Computed values

r²SCAN+rVV10 predicts that C30H24CoN8O10 in P-1 has an E_hull of 250 meV/atom, a cohesive energy of the solid of 5.18 eV/atom and a density of 1.75 g/cc.

r²SCAN+rVV10 predicts that Cs2BaI2Cl2 in I4/mmm has an E_hull of 97 meV/atom, a cohesive energy of the solid of 3.56 eV/atom, a density of 3.61 g/cc and a SOC-corrected formation energy of -2.224 eV/atom.

r2SCAN predicts that Sr4Nb2O9 in C2/c has an E_hull of 6 meV/atom, a cohesive energy of the solid of 6.22 eV/atom and a density of 5.24 g/cc.

r²SCAN+U predicts that CrO(PO4) in Cc has an E_hull of 32 meV/atom and a density of 3.35 g/cc.

r²SCAN+rVV10 gives C12H14N2O3S3 in P-1 an E_hull of 206 meV/atom, a cohesive energy of the solid of 4.69 eV/atom and a density of 1.67 g/cc.

r2SCAN predicts that Bi6WO12 in R-3 has an E_hull of 13 meV/atom, a cohesive energy of the solid of 4.47 eV/atom, a density of 9.19 g/cc and a SOC-corrected formation energy of -1.389 eV/atom.

r²SCAN+rVV10 predicts that CsSCN in Pnma has an E_hull of 9 meV/atom, a cohesive energy of the solid of 4.67 eV/atom and a density of 3.12 g/cc. Measurements on it find a density of 2.98 g/cm³ (orthorhombic).

r²SCAN+rVV10 predicts that TlYBr4 in C2/m has an E_hull of 57 meV/atom, a cohesive energy of the solid of 3.81 eV/atom, a density of 4.88 g/cc and a SOC-corrected formation energy of -1.679 eV/atom.

r²SCAN+rVV10 predicts that Sc2OBr3 in C2/m has an E_hull of 6 meV/atom, a cohesive energy of the solid of 5.04 eV/atom and a density of 4.01 g/cc.

r²SCAN+rVV10 gives Cs2Sn2Se2S in C2/m an E_hull of 38 meV/atom, a cohesive energy of the solid of 3.37 eV/atom, a density of 4.80 g/cc and a SOC-corrected formation energy of -0.939 eV/atom.

r2SCAN predicts that Rb2RuBr2F4 in P-1 has an E_hull of 29 meV/atom, a cohesive energy of the solid of 3.65 eV/atom and a density of 3.97 g/cc.

r2SCAN predicts that Ca5Ge2P6 in Pbam has an E_hull of 49 meV/atom, a cohesive energy of the solid of 3.96 eV/atom and a density of 3.03 g/cc.

r2SCAN gives CaTeO3 in Pnma an E_hull of 31 meV/atom, a cohesive energy of the solid of 4.68 eV/atom, a density of 4.74 g/cc and a SOC-corrected formation energy of -2.093 eV/atom. Experiment gives CaTeO3 (phase not stated) a formation enthalpy of -1123 kJ/mol.

r2SCAN predicts that Cs2SrV2O7 in C2/c has an E_hull of 0.0 meV/atom, a cohesive energy of the solid of 5.44 eV/atom and a density of 4.07 g/cc.

r2SCAN predicts that Ca2MgUS6 in P21/c has an E_hull of 81 meV/atom, a cohesive energy of the solid of 4.71 eV/atom, a density of 3.94 g/cc and a SOC-corrected formation energy of -1.826 eV/atom.

r²SCAN+rVV10 predicts that Pb7SeBr12 in R-3 has an E_hull of 58 meV/atom, a cohesive energy of the solid of 3.07 eV/atom, a density of 5.65 g/cc and a SOC-corrected formation energy of -0.863 eV/atom.